We ran SevenNet-0 (machine-learned potential) on hexagonal K1 O2 Y1 (space group P6₃/mmc) and found that its volume of the conventional unit cell (Z = 2) is 132.5 Å³.
We ran MACE-MPA-0 (machine-learned potential) on orthorhombic Hf1 Ni1 Si2 (space group Cmcm) and found that its unit cell volume (Z = 4) is 232.9 Å³.
We ran r²SCAN on orthorhombic Ge3 Ti2 Zn1 (space group Amm2) and found that its cell volume V (12 atoms) is 188.4 Å³ and its volume per atom is 15.70 Å³.
We ran r²SCAN on orthorhombic C1 Cs1 N1 S1 (space group Pnma) and found that its unit cell volume is 426.1 Å³, its number of formula units Z is 4 and its volume per atom is 26.63 Å³.